Ba1 Cu1 Ge3 Sr1 (Fmmm, orthorhombic) by r2SCAN -> first-neighbor distance r(Cu–Ge) 2.39 Å, first-neighbor distance r(Sr–Ge) 3.40 Å, first-neighbor distance r(Ba–Ge) 3.44 Å